DFT results

rock-salt PbTe (Fm-3m) was studied in SevenNet-0 (machine-learned potential), where its volume of the conventional unit cell (8 atoms) equals 283.3 Å³.
Within r2SCAN+rVV10, CsSSeY (P6₃mc) is found to have a volume of the conventional unit cell (8 atoms) of 241.4 Å³ and a volume per atom of 30.18 Å³.